Calculated properties

Holes in AgZnGaS3 (Cm) was studied in HSE06 + SOC, where its (PF/τ)_max (300 K) equals 13 ×10¹⁰ W/(m K² s), its (PF/τ)_max (600 K) equals 25 ×10¹⁰ W/(m K² s) and its (PF/τ)_max (900 K) equals 34 ×10¹⁰ W/(m K² s). Ca1 Cr1 O7 P2 (P2$_{1}$/c, No. 14) was studied in r²SCAN+U (remark: the magnetic order is undecided), where its max. atomic moment equals 3.11 Bohr magnetons, its saturation magnetization equals 0.00 T and its magnetic energy difference ΔE = E$_{other}$ − E$_{FM}$ (lowest-energy other order) equals 0.0 meV per magnetic atom.